{"formula": "Ti2CuZn3", "sg": "Fmmm", "xc": "r²SCAN", "energy above the hull (EAH) [meV atom⁻¹]": 54, "cohesive energy [eV atom⁻¹]": 3.15, "DOS at E_F [per eV per atom]": 0.43, "unenhanced Sommerfeld coefficient γ [mJ/(mol K²)]": 6.12, "density ρ [g/cm³]": 6.77}
{"formula": "La2FeAuC", "sg": "P4/mmm", "xc": "r²SCAN", "energy above the hull (EAH) [meV atom⁻¹]": 55, "cohesive energy [eV atom⁻¹]": 5.14, "DOS at E_F [per eV per atom]": 0.56, "unenhanced Sommerfeld coefficient γ [mJ/(mol K²)]": 6.55, "density ρ [g/cm³]": 8.31, "formation energy E_f calculated with spin–orbit coupling (SOC) [eV atom⁻¹]": -0.432}
{"formula": "Ba6Ag5Bi", "sg": "Immm", "xc": "r²SCAN", "energy above the hull (EAH) [meV atom⁻¹]": 70, "cohesive energy [eV atom⁻¹]": 2.80, "DOS at E_F [per eV per atom]": 0.79, "unenhanced Sommerfeld coefficient γ [mJ/(mol K²)]": 22.3, "density ρ [g/cm³]": 6.16, "formation energy E_f calculated with spin–orbit coupling (SOC) [eV atom⁻¹]": -0.393}
{"formula": "RhPd8Cu2", "sg": "C2/m", "xc": "r²SCAN", "energy above the hull (EAH) [meV atom⁻¹]": 36, "cohesive energy [eV atom⁻¹]": 4.19, "DOS at E_F [per eV per atom]": 1.11, "unenhanced Sommerfeld coefficient γ [mJ/(mol K²)]": 28.7, "density ρ [g/cm³]": 11.42}